{"compound": "Cu3SbS4", "space_group": "Pmn21", "method": "hybrid DFT (HSE06)", "theoretical band gap [eV]": 0.48, "lab value": "Cu3SbS4 (famatinite, I-42m): band gap = 0.74 eV (298 K)"}
{"compound": "Ba2Cu3F12", "space_group": "P-1", "method": "hybrid DFT (HSE06)", "theoretical band gap [eV]": 0.65}